Computed values

CoBO3 in P2_1/c, #14
functional: DFT (r2SCAN)
unit-cell volume (40 atoms): 306.8 Å³

KLaSn2O6 in P4/mmm
functional: DFT (r2SCAN)
unit-cell volume (10 atoms): 134.3 Å³

Al2GeTe in I-42d, #122
functional: DFT (r2SCAN)
unit-cell volume: 428.0 Å³
number of atoms in the cell: 16

W4O11 in P2/c
functional: DFT (r2SCAN)
unit-cell volume: 429.9 Å³
number of atoms in the cell: 30